DFT results

1. MoSSe (Pmn21, No. 31): rVV10 volume of the conventional unit cell (Z = 4) 243.8 Å³, volume per atom 20.31 Å³